Computed values

GGA-PBE run on Ga2ILa2 (#194) finished: total magnetic moment per formula unit = 0.00 μB
vdW-DF-cx run on InO4Os (#14) finished: total magnetic moment per formula unit = 0.30 μB
r²SCAN run on OsV4 (#87) finished: total magnetic moment per formula unit = 0.00 μB
r²SCAN run on AgHg3ITe3 (#38) finished: total magnetic moment per formula unit = 0.00 μB
r²SCAN run on F2NaO2Ru (#109) finished: total magnetic moment per formula unit = 0.00 μB
N12 run on Co4GeIr4Si3 (#6) (remark: another spin order may be lower) finished: total magnetic moment per formula unit = 2.29 μB
r²SCAN run on Bi3ScS6 (P21/m) finished: total magnetic moment per formula unit = 0.00 μB
SCAN+rVV10 run on FeRhAl2 (P4/mmm) (remark: other calculations of this phase find no net moment) finished: total magnetic moment per formula unit = 1.29 μB
r²SCAN run on ThPaPt2 (P21/c) (remark: the magnetic order is undecided) finished: total magnetic moment per formula unit = 0.00 μB
HSE run on FeLaO9Ru2Sr2 (#164) (remark: another spin order may be lower) finished: total magnetic moment per formula unit = 9.0 μB
PBEsol+SOC run on CrNi5 (#65) finished: total magnetic moment per formula unit = 1.66 μB
r²SCAN+rVV10 run on Eu3Bi2Te2S4 (R-3m) (remark: the magnetic order is undecided) finished: total magnetic moment per formula unit = 21.00 μB
r²SCAN run on BaGe2Rh2 (#139) finished: total magnetic moment per formula unit = 0.00 μB
GGA-PBEsol run on Au3Be3Pd (#161) finished: total magnetic moment per formula unit = 0.00 μB
HSE run on B2BeN4Si (#7) finished: total magnetic moment per formula unit = 0.00 μB
GGA-PBEsol run on Ag3RhCo6 (P3m1) (remark: another spin order may be lower) finished: total magnetic moment per formula unit = 10.34 μB
r²SCAN run on CoMn2Sn (#216) (remark: other calculations of this phase find no net moment) finished: total magnetic moment per formula unit = 8.30 μB
GGA-PBEsol run on GeO8Ru3 (#71) finished: total magnetic moment per formula unit = 0.00 μB
r²SCAN+U+rVV10 run on inverse spinel CuGa2O4 (#74) finished: total magnetic moment per formula unit = 0.00 μB
GGA-PBE run on CoH6NaRb2 (#225) finished: total magnetic moment per formula unit = 0.00 μB
GGA-PBEsol run on Co8FeNi2Ru5 (#121) (remark: another spin order may be lower) finished: total magnetic moment per formula unit = 8.67 μB
r²SCAN+rVV10 run on O3SScTa (#13) finished: total magnetic moment per formula unit = 0.00 μB
r²SCAN run on CrK2Rh2S6 (#12) finished: total magnetic moment per formula unit = 2.02 μB
GGA-PBEsol run on CuMnO3SeSr2 (#129) (remark: another spin order may be lower) finished: total magnetic moment per formula unit = 4.00 μB